## Be2Zn2SeS3 (space group Cm)
r2SCAN meta-GGA results
ρ_calc: 3.826 g/cm3
mean nearest-neighbor separation: 2.182 Å
unit cell dimension a: 12.17 Å
cell length b: 3.667 Å
lattice constant c: 6.385 Å
conventional unit-cell parameter β: 99.40 degrees

## HfTi3 (space group P6/mmm)
r2SCAN meta-GGA results
ρ_calc: 7.16 g/cm3
atomization energy per atom: 5.11 eV/atom
DOS at E_F: 0.613 per eV per atom

## Mn2FeN2 (space group I4/mmm)
r2SCAN meta-GGA results
ρ_calc: 6.25 g/cm3
atomization energy per atom: 4.60 eV/atom
DOS at E_F: 0.26 per eV per atom

## Y2C2Te (space group Cmcm)
r²SCAN+rVV10 results
ρ_calc: 5.57 g/cm3
signed distance to the hull of all other phases (positive above): -64 meV atom⁻¹
atomization energy per atom: 6.30 eV/atom
DOS at E_F: 0.36 per eV per atom

## Co4 Pt3 Sb1 (space group R-3m, rhombohedral)
r2SCAN meta-GGA results
ρ_calc: 13.87 g/cm3
signed distance to the hull of all other phases (positive above): 232 meV atom⁻¹
atomization energy per atom: 4.78 eV/atom
DOS at E_F: 0.48 per eV per atom

## Ru1 Sn2 Y1 (space group Pbam, orthorhombic), no spin
r2SCAN meta-GGA results
ρ_calc: 8.28 g/cm3
atomization energy per atom: 4.78 eV/atom
DOS at E_F: 0.52 per eV per atom

## a-Si-Al-O-N (cation ratio Si:Al = 71:29, N/(N+O) = 0.33)
r²SCAN+rVV10 results
remark: a learned potential made the glass
volumetric mass density: 2.715 g/cm3
elastic modulus (E): 130.270 GPa
mean cation coordination number: 4.047
average bond length: 1.717 Å
per-atom formation energy: -2.297 eV/atom

## As2 S3 Sc4 (space group R-3m, rhombohedral)
r²SCAN+rVV10 results
ρ_calc: 3.70 g/cm3
signed distance to the hull of all other phases (positive above): 109 meV atom⁻¹
atomization energy per atom: 5.42 eV/atom

## stannite-type Cu2ZnSiTe4
r2SCAN meta-GGA results
ρ_calc: 5.71 g/cm3
signed distance to the hull of all other phases (positive above): 12 meV atom⁻¹
atomization energy per atom: 3.11 eV/atom
observed: density 5.77 g/cm³ (stannite, 300 K, X-ray)

## Ag1 Au7 Ba2 (space group P-4m2, tetragonal)
r2SCAN meta-GGA results
ρ_calc: 12 g/cm3

## Cs2 Pd1 Se2 (space group Immm, orthorhombic)
r2SCAN meta-GGA results
ρ_calc: 5.388 g/cm3
mean nearest-neighbor separation: 2.976 Å
unit cell dimension a: 3.861 Å
cell length b: 7.893 Å
lattice constant c: 10.72 Å
average of the 2 shortest interatomic distances from the Se site: 2.516 Å

## F1 Li5 Te4 (space group I-4, tetragonal)
r²SCAN+rVV10 results
ρ_calc: 4.38 g/cm3
signed distance to the hull of all other phases (positive above): 166 meV atom⁻¹
atomization energy per atom: 3.08 eV/atom
DOS at E_F: 0.50 per eV per atom

## chalcopyrite MgGeSb2
r²SCAN+rVV10 results
ρ_calc: 4.55 g/cm3
signed distance to the hull of all other phases (positive above): 94 meV atom⁻¹
atomization energy per atom: 2.98 eV/atom

## Ba1 Ga2 Sn3 (space group P6/mmm, hexagonal)
r2SCAN meta-GGA results
remark: elastically unstable
ρ_calc: 6.19 g/cm3

## As1 In3 S6 (space group R-3m, rhombohedral)
r²SCAN+rVV10 results
ρ_calc: 4.43 g/cm3
signed distance to the hull of all other phases (positive above): 209 meV atom⁻¹
atomization energy per atom: 3.36 eV/atom
DOS at E_F: 0.37 per eV per atom

## Ag3 Au3 Co1 In5 (space group P3m1, trigonal)
r2SCAN meta-GGA results
remark: doubtful: the run may have ended in a false, metastable or unconverged electronic or spin state
ρ_calc: 9.889 g/cm3
mean nearest-neighbor separation: 2.821 Å
unit cell dimension a: 5.697 Å
lattice constant c: 9.245 Å
average of the 15 shortest interatomic distances from the Co site: 3.213 Å

## amorphous indium tin gallium oxide (In0.6Sn0.35Ga0.05O1.675)
r²SCAN+rVV10 results
remark: a learned potential made the glass
volumetric mass density: 6.635 g/cm3
elastic modulus (E): 114.658 GPa
mean cation coordination number: 5.658
average bond length: 2.112 Å
per-atom formation energy: -1.785 eV/atom

## 2H-VSe2
r²SCAN+rVV10 results
ρ_calc: 5.64 g/cm3
signed distance to the hull of all other phases (positive above): 6 meV atom⁻¹
atomization energy per atom: 4.30 eV/atom

## Ag1 F8 Lu1 Sr2 (space group I4/mmm, tetragonal)
r2SCAN meta-GGA results
ρ_calc: 5.637 g/cm3
mean nearest-neighbor separation: 2.325 Å
unit cell dimension a: 5.711 Å
lattice constant c: 11.02 Å
average of the 8 shortest interatomic distances from the Lu site: 2.262 Å

## a-TaBiOx (Ta:Bi = 76:24)
r²SCAN+rVV10 results
remark: a learned potential made the glass
density d: 7.77 g/cm3

## a-Si-La-O-N (cation ratio Si:La = 94:6, N/(N+O) = 0.7)
r²SCAN+rVV10 results
remark: a learned potential made the glass
volumetric mass density: 3.127 g/cm3
elastic modulus (E): 176.770 GPa
mean cation coordination number: 4.181
average bond length: 1.810 Å
per-atom formation energy: -1.610 eV/atom

## amorphous As35Se65
r²SCAN+rVV10 results
remark: a learned potential made the glass
volumetric mass density: 4.416 g/cm3
elastic modulus (E): 15.192 GPa
average coordination number: 2.356
average bond length: 2.420 Å
per-atom formation energy: -0.028 eV/atom

## Si2 W5 (space group R-3m, rhombohedral)
r2SCAN meta-GGA results
ρ_calc: 15.42 g/cm3
signed distance to the hull of all other phases (positive above): 329 meV atom⁻¹
atomization energy per atom: 6.83 eV/atom
DOS at E_F: 0.57 per eV per atom

## LaBO3 (space group Pnma)
r2SCAN meta-GGA results
ρ_calc: 5.30 g/cm3
signed distance to the hull of all other phases (positive above): -69 meV atom⁻¹
atomization energy per atom: 7.07 eV/atom
observed: LaBO3 (high-temperature monoclinic, P21/m): density 5.12 g/cm³ (X-ray density)